Simulation summary

crystal & symmetry & functional & volume of the unit cell [Å³] & number of formula units Z \\
\hline
tetragonal AgCd2AlTe4 & I-42m & hybrid DFT (HSE06) & 528.8 & 2 \\